DFT results

With r²SCAN, we obtain for NaFe4Al8 (space group I4/mmm) a net moment of 0.61 μB/atom.
With r²SCAN+rVV10, we obtain for Mn5Fe2S8 (space group P-4) a net moment of 0.33 μB/atom.
With r²SCAN, we obtain for GaThN (space group Cmcm) a net moment of 0.00 μB/atom.
Calculations on Na2H(OH) (space group R3m) with r²SCAN yield a net moment of 0.00 μB/atom.
Calculations on K2S3O10 (space group C2) with r²SCAN+rVV10 yield a net moment of 0.00 μB/atom.
With GGA-PBE, we obtain for LiBa2IrGe2 (space group P21) a net moment of 0.00 μB/atom.
Calculations on Fr4CdP2 (space group P63/mmc) with r²SCAN+rVV10 yield a net moment of 0.00 μB/atom.
Calculations on ZrTi(CN2)N2 (space group P3m1) with r²SCAN+rVV10 yield a net moment of 0.00 μB/atom.
Calculations on Ca4Ga2As2S3 (space group R-3m) with r²SCAN yield a net moment of 0.00 μB/atom.
With r²SCAN+rVV10, we obtain for Cs2PtN2 (space group Immm) a net moment of 0.00 μB/atom.
With r²SCAN+D3, we obtain for Ti2NbH2 (space group I4/mmm) a net moment of 0.00 μB/atom.
Calculations on Hg2P3Cl (space group C2/c) with r²SCAN+rVV10 yield a net moment of 0.00 μB/atom.
Calculations on Zr3O4TeS (space group P4mm) with r²SCAN+rVV10 yield a net moment of 0.00 μB/atom.
With r²SCAN+rVV10, we obtain for RbMgF3 (rubidium magnesium trifluoride) (space group P63/mmc) a net moment of 0.00 μB/atom.
With r²SCAN, we obtain for Zn2In(BO3)Cl2 (space group R32) a net moment of 0.00 μB/atom.
With r²SCAN, we obtain for Pd4Se (space group P-421c) a net moment of 0.00 μB/atom.
Calculations on CaZn2Ge2 (space group I4/mmm) with r²SCAN+rVV10 yield a net moment of 0.00 μB/atom.
Calculations on brownmillerite Sr2In2O5 (space group Ima2) with GGA-PBE yield a net moment of 0.00 μB/atom.
With r²SCAN, we obtain for LuPaRh2 (space group Amm2) a net moment of 0.00 μB/atom.
With r²SCAN, we obtain for HfO(ClO2)2 (space group C2/m) a net moment of 0.00 μB/atom.
With r²SCAN, we obtain for LiMgPb (space group P-62m) a net moment of 0.00 μB/atom.
With HSEsol, we obtain for ordered Ba0.5Sr0.5I2 (space group P21/m) a net moment of 0.00 μB/atom.
Calculations on B6As (space group R-3m) with r²SCAN+rVV10 yield a net moment of 0.00 μB/atom.
Calculations on Sr2CuO4 (space group I4/mmm) with r²SCAN yield a net moment of 0.00 μB/atom.
Calculations on Bi4TaO8Cl (space group P4/mmm) with r²SCAN yield a net moment of 0.00 μB/atom.
Calculations on ZnBeGe2O6 (space group C222) with r²SCAN yield a net moment of 0.00 μB/atom.
Calculations on RbNaTeCl6 (space group P312) with r²SCAN+rVV10 yield a net moment of 0.00 μB/atom.
With GGA-PBEsol, we obtain for Co3Cu2Be2Al2 (space group I4/mmm) a net moment of 0.00 μB/atom.
With r²SCAN+rVV10, we obtain for Na3BP2 (space group C2/c) a net moment of 0.00 μB/atom.
With r²SCAN+D4, we obtain for SbF3 (Swarts reagent) (space group P4/mbm) a net moment of 0.00 μB/atom.
With r²SCAN+U, we obtain for Cr5V3O16 (space group P1) a net moment of 0.54 μB/atom.
Calculations on CaLuCuTe3 (space group R3m) with r²SCAN yield a net moment of 0.00 μB/atom.